Q: What does r²SCAN with HSE06 band edges give for a H interstitial defect in RuPSe (P2_1/c, no. 14) (in the growth regime where the defect forms most readily) (remark: further charges may be stable)?
A: The formation energy in the +1 charge state with the Fermi level at the valence band maximum is 1.07 eV, the formation energy in the 0 charge state with the Fermi level at the valence band maximum is 1.84 eV and the formation energy in the -1 charge state with the Fermi level at the valence band maximum is 2.59 eV.